wurtzite CdTe (space group P63mc) by PBE -> unit-cell volume 147.2 Å³, number of formula units Z 2
As2Fe2K (space group I4/mmm) by SCAN (remark: doubtful: it relaxed to a cell whose proportions differ from the given one's by over 8%) -> unit cell volume 192.5 Å³, number of formula units Z 2
CoLiO4P (space group R-3) by PBE (remark: not the ground state) -> unit-cell volume (hexagonal axes) 481.6 Å³, number of atoms in the cell 42
AlGa3Mg2Pd10 (space group Amm2) by PBEsol -> volume of the unit cell 466.4 Å³, number of formula units Z 2
PtZr2S3Se3 (space group P3m1) by vdW-DF3-opt2 -> volume of the unit cell 201.9 Å³, number of formula units Z 1
Ir3La2Si2 (space group Amm2) by PBE -> unit cell volume (Z = 4) 568.1 Å³, volume per atom 20.29 Å³
Cl2Se2Zr (space group C2/m) by PET-OMAD-S+D3(BJ) (machine-learned potential) -> unit cell volume (Z = 4) 447.4 Å³, volume per atom 22.37 Å³
Cu2PtRh (space group P4mm) by PBEsol -> unit cell volume (Z = 1) 51.51 Å³, volume per atom 12.88 Å³
CoFePt2 (space group Pmmm) by PBEsol -> volume of the conventional unit cell (Z = 1) 52.77 Å³
NbRu3 (space group P63/mmc) by r2SCAN -> cell volume 116.2 Å³, number of formula units Z 2
HgPb4S3Se2 (space group R3m) by MACE-MPA-0 (machine-learned potential) -> cell volume (hexagonal axes, Z = 3) 815.3 Å³
CsCuH4 (space group P4/mmm) by r2SCAN -> cell volume 113.3 Å³, number of formula units Z 1